| compound | symmetry | system | method | formation enthalpy [eV atom⁻¹] |
|---|---|---|---|---|
| AgAsGa3PSe2 | Pmm2, #25 | 1/1 SL | DFT (PBEsol) | -0.36 |
| BeO5Zn4 | R-3m, #166 | - | r2SCAN meta-GGA | -1.65 |